Crystal	Symmetry	System	Theory	Adsorption energy of whole CO in RPBE [eV]
Ni6ZnSb	P-6m2	(10-10) surface	RPBE	-1.63